MgCdSe$_{2}$ [P3m1]
functional: DFT-LDA
volume of the conventional unit cell: 104.5 Å³
number of formula units Z: 1